First-principles data

compound & space group & method & remark & result \\
\hline
ZrTi$_2$CuIn$_2$ & I4/mmm, tetragonal & r2SCAN+D3(BJ)-ATM & - & cell volume V (Z = 4) 434.8 Å³; volume per atom 18.12 Å³ \\
Lu$_3$TaO$_7$ & Cmmm, orthorhombic & MACE-MPA-0+D3(BJ) (machine-learned potential) & - & cell volume V 281.7 Å³; number of formula units Z 2 \\
ZrSiTe & Cmcm & GGA-PBE & - & cell volume V 303.6 Å³; number of atoms in the cell 12; volume per atom 25.30 Å³ \\
HgSb2S2Cl2 & C2/m & GGA-PBEsol & - & cell volume V 369.8 Å³; number of atoms in the cell 14 \\
V5Fe & Cmmm & HSE06 & - & cell volume V 148.0 Å³; number of formula units Z 2 \\
V3W13SnBi & I4mm & r²SCAN & - & cell volume V 609.8 Å³; number of formula units Z 2 \\
BaCaHf2O6 & P4/mmm & r²SCAN & - & cell volume V (10 atoms) 140.9 Å³; volume per atom 14.09 Å³ \\
graphite (carbon) & P6$_3$/mmc, hexagonal & r2SCAN+rVV10 & - & cell volume V (4 atoms) 34.70 Å³ \\
AlInO$_2$ & I4mm, tetragonal & SG4 & - & cell volume V 119.9 Å³; number of formula units Z 2; volume per atom 14.98 Å³ \\
Pd$_5$Si & C2/m, monoclinic & r²SCAN & - & cell volume V (Z = 2) 174.8 Å³ \\
KAuS$_5$ & Ibam, orthorhombic & MACE-MPA-0+D3(BJ) (machine-learned potential) & doubtful: it relaxed to a cell whose proportions differ from the given one's by over 8% & cell volume V (56 atoms) 1391 Å³ \\
TiTaCo5Pt & Pmm2 & PET-OMat-S (machine-learned potential) & - & cell volume V (Z = 1) 99.24 Å³ \\
WZ indium arsenide & - & GFN1-xTB (tight binding) & - & cell volume V 112.5 Å³; number of formula units Z 2; volume per atom 28.11 Å³ \\
Hf$_2$ZrSnO$_8$ & I-42m, tetragonal & SevenNet-0 (machine-learned potential) & - & cell volume V 279.0 Å³; number of atoms in the cell 24 \\
CsAmS2 & R-3m & r2SCAN+rVV10 & - & cell volume V (hexagonal axes) 360.8 Å³; number of formula units Z 3 \\
YZrBi & P4/nmm, tetragonal & MACE-MPA-0 (machine-learned potential) & - & cell volume V (Z = 2) 160.9 Å³; volume per atom 26.81 Å³ \\
smithsonite (ZnCO3) & R-3c & PET-OMAD-S (machine-learned potential) & - & cell volume V (hexagonal axes, 30 atoms) 280.0 Å³ \\
AgTi$_3$S$_6$ & P-31c, trigonal & r²SCAN & - & cell volume V (Z = 2) 392.0 Å³ \\
Ba$_4$CuN$_3$ & C2/m, monoclinic & r²SCAN & - & cell volume V 385.4 Å³; number of formula units Z 2 \\
Cs$_2$PbNp$_3$S$_8$ & R3m, rhombohedral & r2SCAN+rVV10 & - & cell volume V (hexagonal axes, Z = 3) 1424 Å³ \\
MgScTi & P3m1, trigonal & HSE12 & - & cell volume V (Z = 1) 64.07 Å³; volume per atom 21.36 Å³ \\
bismuth germanate (Bi$_4$Ge$_3$O$_{12}$) & I-43d, cubic & revPBE+D3 & - & cell volume V 1173 Å³; number of formula units Z 4 \\
Rb2NaInI2Cl2 & P2/m & WC & - & cell volume V 299.2 Å³; number of atoms in the cell 8 \\
Ti$_2$Ru$_3$IrAl$_2$ & P4/mmm, tetragonal & r2SCAN+SOC & - & cell volume V 111.0 Å³; number of atoms in the cell 8 \\